DFT results

- tetragonal FeS, (001)-oriented surface, top layer S, then 2 Fe: r2SCAN+rVV10 E_cleav 22.9 meV Å⁻², isotropic part of the surface stress tensor (positive for tension) 0.2 N/m
- PuTe3 (Cmcm), (010) surface, ending in 2 Te over Pu: r2SCAN+rVV10 E_cleav 23.0 meV Å⁻², isotropic part of the surface stress tensor (positive for tension) 0.0 N/m